With r2SCAN, we obtain for Y₃Ni₂BeB₆ [Cmmm] a total magnetic moment of 0.00 μB/formula unit. Calculations on NpSe₃ [P2₁/m] with r2SCAN+D3(BJ) (remark: other calculations of this phase find no net moment) yield a magnetic moment of 3.0 μB/formula unit. With r2SCAN, we obtain for V2Ni3Ru3 [Pmmm] a total magnetic moment of 0.00 μB/formula unit. With r2SCAN, we obtain for CuCo3GaSe5 [C222] a net moment of 0.00 μB/formula unit.